With B1WC, we obtain for InAl5AsSb5 [P3m1] a unit cell volume of 343.5 Å³ and a number of formula units Z of 1.

Calculations on FeNi2 [C2/m] with r²SCAN yield a volume of the unit cell of 131.9 Å³, a number of formula units Z of 4 and a volume per atom of 10.99 Å³.

With r2SCAN+rVV10, we obtain for lithium indium diselenide [Pmc2_1, No. 26] a cell volume V of 206.6 Å³ and a number of formula units Z of 2.

With r²SCAN, we obtain for SrY7 [Fm-3m, No. 225] a volume of the unit cell of 1144 Å³ and a number of atoms in the cell of 32.